We ran r²SCAN on cubic CaYIn2 (Fm-3m, cubic) and found that its ⟨V_Bader⟩(Ca) is 14.8 Å3, its ⟨V_Bader⟩(Y) is 19.3 Å3 and its ⟨V_Bader⟩(In) is 37.5 Å3.